First-principles data

When the 193Ir Mössbauer spectrum of FeScIrO₆ in P3̄1c, #163 is calculated with r2SCAN, the δ(Ir) relative to metallic Ir is 0.70 mm/s.
When the 193Ir Mössbauer spectrum of Nb₃Mo₂Ir in Cmmm, #65 is calculated with r2SCAN, the δ(Ir) relative to metallic Ir is 1.46 mm/s.